[DFT-r2SCAN] Li₄CaCu₃F₁₂ (lithium calcium copper fluoride) (Im3̄): net magnetization = 0.18 T